AgP3O9 (space group C222_1, #20) by DFT (r2SCAN) => unit cell volume 636.0 Å³, number of formula units Z 4